{"compound": "ZnInAsTe", "space_group": "#160", "method": "evGW0 from r²SCAN", "least direct gap by evGW0 [eV]": 1.19}